Computed values

La2Rh6Sb [C2/m] by r2SCAN meta-GGA -> avg. Bader charge (La) 1.49 e, avg. Bader charge (Rh) -0.52 e, avg. Bader charge (Sb) 0.12 e
F6HfPb [Cmme] by HSE06 hybrid DFT -> theoretical electronic band gap 6.64 eV
CeSe4Tl5 [C2/m] by HSE06 hybrid DFT -> theoretical E_g^dir 1.68 eV
demicheleite-(Br) (BiSBr) [Pnma], at 300 K by r²SCAN+rVV10 -> frequency at 50% cumulative lattice thermal conductivity 32 cm⁻¹, frequency at 90% cumulative lattice thermal conductivity 100 cm⁻¹
brannerite-type ZnV2O6 [C2/m], Cl on O's site, site 4i at 0.35 0 0.89, in the growth that favours it most by r²SCAN with HSE06 band edges -> formation energy with the Fermi level at midgap 0.69 eV
Al3V2 [C2/m] by r²SCAN+rVV10 -> electronic density of states near the Fermi level (within about 0.4 eV) 0.410 states/eV per atom
Pm3S6Tm [R-3] by r²SCAN+rVV10 -> electron effective mass m* 1.70 m0
NaNpSn2I8 [P2/m] by r²SCAN+U -> iodine 5p occupation number per atom 5.3, occupied I 5p band center relative to the valence band maximum -1.95 eV
NiPt3Si4 [P21/m] by r2SCAN meta-GGA -> V_zz(Ni) -2.68 ×10²¹ V/m², EFG asymmetry parameter η at the Ni site 0.21, modulus of the nickel nuclear quadrupole coupling e²Qq/h 10.5 MHz, frequency of the uppermost Ni NQR line 5.29 MHz
cubic Ag(110)/rhombohedral NaScO2(10-14) junction, fit 2 by r²SCAN+rVV10 -> closest atomic contact across the interface 2.33 Å, dipole-induced potential shift at the interface 1.51 eV
HfPd9Ga2 [P4/mmm] by SCAN (remark: doubtful: it includes the strain energy of another functional's geometry) -> ΔH_f -0.63 eV/atom
Sr3WO6 [C2/c] by r²SCAN+U -> ΔH_f -2.99 eV/atom
HfMo4 [C2/m] by r2SCAN meta-GGA -> ΔH_f 0.00 eV/atom
In6Mg7 [R-3m] by r2SCAN meta-GGA -> width of the energy range where the principal components of Re ε differ in sign 0.00 eV, average interband contribution to Im(ε) in the 800–2500 nm range 76
AgGa4Al3 [C2/m] by r2SCAN meta-GGA -> optical reflectivity R at 450 nm 87 %, optical reflectivity R at 550 nm 86 %, optical reflectivity R at 633 nm 86 %, optical reflectivity R at 650 nm 86 %
CeKTe3Zn [Cmcm] by r²SCAN+rVV10 -> V_zz(K) -0.44 ×10²¹ V/m², EFG asymmetry parameter η at the K site 0.24, modulus of the potassium nuclear quadrupole coupling e²Qq/h 0.639 MHz, frequency of the uppermost K NQR line 0.323 MHz, V_zz(Zn) -3.26 ×10²¹ V/m², EFG asymmetry parameter η at the Zn site 0.42
GeHg2O4 [Fddd], n-type conduction by HSE06+SOC -> thermoelectric power (TEP) at 600 K with doping of 1e+18 per cubic centimetre -469 μV/K, thermoelectric power (TEP) at 600 K with doping of 1e+19 per cubic centimetre -274 μV/K, thermoelectric power (TEP) at 600 K with doping of 1e+20 per cubic centimetre -107 μV/K
As4CaLa2Pd4 [Pmmm] by r2SCAN meta-GGA -> electronic density of states at the Fermi level N(E_F) 0.22 per eV per atom
Dy2Fe14Al3 [R3m], double counting: fixed, bands: r2scan, kelvin: 600 by r²SCAN+DMFT at 600 K with a fixed double counting -> resistivity change with the assumed scattering rate scaled by 0.1 1 %, electronic thermal conductivity κ_e in the paramagnetic state at 600 K from DMFT 10.0 W/mK
BrCl2V [P-1] by r²SCAN+U+rVV10 shifted to the HSE06 gap -> E_onset (direct absorption, α = 1/μm) 2.89 eV, theoretical energy difference ΔE (absorption onset minus band gap) 0.08 eV, E_onset (direct absorption, α = 10/μm) 3.49 eV, 589 nm absorption coefficient due to k-conserving transitions 0.00 per μm, theoretical maximum power conversion efficiency of a 0.5 μm thick solar cell from direct absorption 5.3 %
AsGa2In4P5 [Cm], V_In^{0} defect (site 1 of 4), 36-atom supercell by r2SCAN meta-GGA -> mean outward NN displacement Δr around the defect -0.161 Å, maximum host-atom displacement 0.457 Å
C16H28Mg3N2O24 [P-1] by r²SCAN+rVV10 -> oxygen 2p occupation number per atom 4.9, occupied O 2p band center relative to the valence band maximum -3.03 eV
CaAu2In2 [I4/mmm] by GGA-PBEsol -> lowest optical-branch frequency at the BZ center (negative for an imaginary mode) 43.02 cm⁻¹
AsCsHTl [P3m1] by r²SCAN+rVV10 -> average volume per atom 31.0 Å³ per atom